DFT results

a-Si40N40O20, Ag interstitial / HSE06 hybrid DFT (remark: this method missed its lab check in oxides; a learned potential made the glass) / standard deviation over sites of the vertical level above valence band (charge 0 to +1) 0.74 eV / standard deviation over sites of the vertical level above valence band (charge 0 to -1) 0.72 eV / standard deviation over sites of the vertical level above valence band (charge -1 to 0) 0.85 eV
a-O62.5Al25Si12.5, C at the O position / HSE06 hybrid DFT (remark: this method missed its lab check; a learned potential made the glass; HSE06 spreads holes too much in silica; often inside a band) / standard deviation over sites of the vertical level above valence band (charge +1 to +2) 0.28 eV
a-O66.67Hf16.67Si16.67, Pt interstitial / HSE06 hybrid DFT (remark: this method missed its lab check; a learned potential made the glass; often inside a band) / standard deviation over sites of the vertical level above valence band (charge +2 to +3) 0.08 eV
amorphous HfO2, Eu on Hf's site / HSE06 hybrid DFT (remark: this method missed its lab check; a learned potential made the glass) / standard deviation over sites of the vertical level above valence band (charge 0 to -1) 0.26 eV / standard deviation over sites of the vertical level above valence band (charge -1 to -2) 0.26 eV / standard deviation over sites of the vertical level above valence band (charge -2 to -1) 0.27 eV
a-O57.14Al28.57Mg14.29, H interstitial / HSE06 hybrid DFT (remark: this method missed its lab check; a learned potential made the glass; only 2 of 6 sites gave a value) / standard deviation over sites of the vertical level above valence band (charge -1 to 0) 0.45 eV
a-O60Ga40, vacant O site / HSE06 hybrid DFT (remark: this method missed its lab check; a learned potential made the glass; only 2 of 6 sites gave a value) / standard deviation over sites of the vertical level above valence band (charge -1 to -2) 0.13 eV
a-O66.67Te33.33, vacant O site / HSE06 hybrid DFT (remark: this method missed its lab check; a learned potential made the glass) / standard deviation over sites of the vertical level above valence band (charge +1 to +2) 0.65 eV / standard deviation over sites of the vertical level above valence band (charge +1 to 0) 0.55 eV / standard deviation over sites of the vertical level above valence band (charge 0 to +1) 0.19 eV / standard deviation over sites of the vertical level above valence band (charge -1 to 0) 0.46 eV / standard deviation over sites of the vertical level above valence band (charge -1 to -2) 0.45 eV / standard deviation over sites of the vertical level above valence band (charge -2 to -1) 0.32 eV